Simulation summary

Calculations on ruthenium disulfide (space group P63/mmc, no. 194) with r²SCAN+D3(BJ) yield a conventional cell volume (Z = 2) of 106.2 Å³ and a volume per atom of 17.70 Å³.

Calculations on NiAg4O (space group R3m, no. 160) with r²SCAN yield a conventional cell volume (hexagonal axes) of 271.1 Å³ and a number of formula units Z of 3.

With vdW-DF-C09, we obtain for ordered Sn0.5Ge0.4Si0.1 (space group Imm2, no. 44) a conventional cell volume (20 atoms) of 579.4 Å³.

Calculations on NbCoTe2 (space group P3m1, no. 156) with r²SCAN+D3(BJ) yield a conventional cell volume (4 atoms) of 94.01 Å³ and a volume per atom of 23.50 Å³.

With r²SCAN+rVV10, we obtain for InSiTe3 (space group P-31m, no. 162) a conventional cell volume of 312.8 Å³ and a number of atoms in the cell of 10.

Calculations on Ga2SiTe (space group I-42d, no. 122) with HSE yield a conventional cell volume of 415.9 Å³ and a number of atoms in the cell of 16.

With r²SCAN, we obtain for Fe7Au9 (space group I4/mmm, no. 139) (remark: not the ground state) a conventional cell volume (32 atoms) of 500.6 Å³.

Calculations on CuPS3 (space group C2/m) with GGA-PBEsol yield a conventional cell volume (Z = 4) of 406.0 Å³.

Calculations on HfNbCPb (space group P-3m1, no. 164) with PET-OMAD-S (machine-learned potential) yield a conventional cell volume of 135.0 Å³ and a number of atoms in the cell of 8.

With r²SCAN, we obtain for Fe2IrO6 (space group P42/mnm) a conventional cell volume of 182.5 Å³, a number of formula units Z of 2 and a volume per atom of 10.14 Å³.

With PBEsol+U, we obtain for BaIrCuZn (space group R3m, no. 160) a conventional cell volume (hexagonal axes, 12 atoms) of 265.6 Å³.

With r²SCAN, we obtain for LuMgCo2 (space group Pmma, no. 51) a conventional cell volume of 141.0 Å³, a number of atoms in the cell of 8 and a volume per atom of 17.62 Å³.

With r²SCAN+rVV10, we obtain for YP12I3 (space group Cmc21, no. 36) a conventional cell volume of 1585 Å³ and a number of atoms in the cell of 64.

Calculations on Sc7VB16 (space group P6/mmm, no. 191) with r²SCAN yield a conventional cell volume of 233.0 Å³, a number of formula units Z of 1 and a volume per atom of 9.710 Å³.

With r²SCAN, we obtain for Y2Pt4Ga3 (space group Cmce, no. 64) a conventional cell volume (36 atoms) of 640.8 Å³ and a volume per atom of 17.80 Å³.

Calculations on ZrSiN2O (space group Cm, no. 8) with GGA-PBEsol yield a conventional cell volume (20 atoms) of 284.5 Å³.

With SevenNet-0 (machine-learned potential), we obtain for SmSF (space group P4/nmm, no. 129) a conventional cell volume of 105.0 Å³, a number of formula units Z of 2 and a volume per atom of 17.49 Å³.

Calculations on Zn4SnO5 (space group Pmn21) with r²SCAN+rVV10 yield a conventional cell volume of 264.8 Å³ and a number of formula units Z of 2.

With r²SCAN, we obtain for ScMn3Si2 (space group P6/mmm, no. 191) a conventional cell volume of 88.26 Å³ and a number of formula units Z of 1.

With LDA, we obtain for In2Te2S (space group Cm) a conventional cell volume of 303.7 Å³ and a number of atoms in the cell of 10.

Calculations on WTi2VS8 (space group Cmm2, no. 35) with PET-MAD-S 1.6 (machine-learned potential) yield a conventional cell volume (Z = 2) of 447.4 Å³.

With rMS-RPBEl, we obtain for CoPtCu6 (space group P-6m2, no. 187) a conventional cell volume (8 atoms) of 96.50 Å³.

Calculations on TiTaNi2Al4 (space group Pmm2, no. 25) with r²SCAN yield a conventional cell volume (8 atoms) of 114.2 Å³ and a volume per atom of 14.28 Å³.

Calculations on Co3Ni3Sn4TeS3 (space group Cm, no. 8) with GGA-PBEsol yield a conventional cell volume of 447.7 Å³ and a number of atoms in the cell of 28.